When rock-salt SrSe is calculated with r2SCAN-L (remark: without LO-TO splitting), the highest zone-center phonon is 136 cm-1. Experiment gives it a zone-centre TO phonon of 141 cm⁻¹.
When the (100) surface of BaPdSn (space group P21/c) (ending in Ba over Sn) is calculated with r²SCAN, the surface energy is 0.55 J/m2.
We ran r²SCAN on Ga5In (space group P4/mmm, tetragonal) and found that its formation energy is 0.14 eV/atom.
We ran r2SCAN+rVV10 shifted to the HSE06 gap on Pa2NaRb3Te6 (space group C2/m, monoclinic) and found that its computed onset above band gap is 0.39 eV, its onset of direct absorption at 10 per μm is 3.80 eV, its direct absorption at 589 nm is 0.00 per μm and its efficiency of an ideal solar cell 0.5 μm thick by direct absorption is 5.3 %.
When CmFePO (space group P4/nmm, tetragonal) is calculated with r²SCAN, the states at the Fermi level is 0.035 per eV per atom.
We ran PET-OMat-S (machine-learned potential) on AlB2N3 (space group I-4m2, tetragonal) (biaxial ε∥ = +0.5%, (001) plane) and found that its volume is 7.4 Å³/atom.
We ran PBEsol on ZnAu2At4 (space group I-42m, tetragonal) and found that its formation energy is -0.21 eV/atom.
When PtIrZr6 (space group I4/mmm, tetragonal) is calculated with r²SCAN, the formation energy is -0.52 eV/atom.
When the MgKH3 (310) surface (space group Pm-3m, cubic) is calculated with r²SCAN, the surface energy is 0.57 J/m2.
We ran mBJ on IrCuK2H6 (space group P-3m1, trigonal) and found that its computed band gap is 2.65 eV.
We ran HSE06 on Ni on Mg's site in Mg2HgTe3 (space group Cc) (site 4a at 0 0.08 0) and found that its transition level above valence band (0/-1) is 1.32 eV and its transition level below conduction band (0/-1) is 0.75 eV.
When BaRhIn3 (space group Cmmm) is calculated with r²SCAN, the width of hyperbolic range is 0.00 eV and the mean interband ε2 from 800 to 2500 nm is 34.